First-principles data

Calculations on Ca3La3Pt4 (space group Amm2) with the Boltzmann equation for a metal (on r2SCAN's electron-phonon coupling, with PBEsol's spin-orbit correction) yield an electron λ_mfp (300 K, r2SCAN, any SOC correction applied) of 2.6 nm, a ρph(300 K) of 132.23 uOhm cm, an electrical resistivity of a square nanowire 8 nm wide at 300 K (r2SCAN, with any SOC correction) of 113.3 uOhm cm, an electron Drude lifetime τD at T = 300 K from r2SCAN, with spin–orbit correction if any of 8.4 fs, a resistivity anisotropy ρ_max/ρ_min (r2SCAN, with any spin-orbit correction) of 1.94 and an electrical resistivity due to phonon scattering at 300 K in the direction of highest conductivity (r²SCAN plus any spin-orbit coupling correction) of 96.55 uOhm cm.
With the Boltzmann equation for a metal (on r2SCAN's electron-phonon coupling, with PBEsol's spin-orbit correction), we obtain for Ta4W3Ru (space group Pmmm) an electron λ_mfp (300 K, r2SCAN, any SOC correction applied) of 16.9 nm, a phonon contribution to the electrical resistivity at 300 K at the r2SCAN level, with any spin-orbit coupling (SOC) correction included of 8.04 uOhm cm, an electrical resistivity of a square nanowire 8 nm wide at 300 K (r2SCAN, with any SOC correction) of 20.6 uOhm cm, a τ_Drude(300 K) of 20.8 fs, a resistivity anisotropy ρ_max/ρ_min (r2SCAN, with any spin-orbit correction) of 1.29 and an electrical resistivity due to phonon scattering at 300 K in the direction of highest conductivity (r²SCAN plus any spin-orbit coupling correction) of 7.05 uOhm cm.
With the Boltzmann equation for a metal (on r2SCAN's electron-phonon coupling, with PBEsol's spin-orbit correction), we obtain for ScHf2N3 (space group P-3m1) an electron λ_mfp (300 K, r2SCAN, any SOC correction applied) of 6.7 nm, a ρph(300 K) of 15.10 uOhm cm, an electrical resistivity of a square nanowire 8 nm wide at 300 K (r2SCAN, with any SOC correction) of 24.9 uOhm cm, an electron Drude lifetime τD at T = 300 K from r2SCAN, with spin–orbit correction if any of 6.5 fs, a resistivity anisotropy ρ_max/ρ_min (r2SCAN, with any spin-orbit correction) of 1.14 and an electrical resistivity due to phonon scattering at 300 K in the direction of highest conductivity (r²SCAN plus any spin-orbit coupling correction) of 14.49 uOhm cm.
Calculations on PdSnSe2 (space group Pmn21) with the Boltzmann equation for a metal (on r2SCAN's electron-phonon coupling, with PBEsol's spin-orbit correction) yield an electron λ_mfp (300 K, r2SCAN, any SOC correction applied) of 8.9 nm, a phonon contribution to the electrical resistivity at 300 K at the r2SCAN level, with any spin-orbit coupling (SOC) correction included of 47.11 uOhm cm, an electrical resistivity of a square nanowire 8 nm wide at 300 K (r2SCAN, with any SOC correction) of 37.3 uOhm cm, an electron Drude lifetime τD at T = 300 K from r2SCAN, with spin–orbit correction if any of 19.6 fs, an electrical resistivity anisotropy ratio (max/min) of 6.08 and a phonon-limited electrical resistivity at 300 K in the lowest-resistivity direction of 24.83 uOhm cm.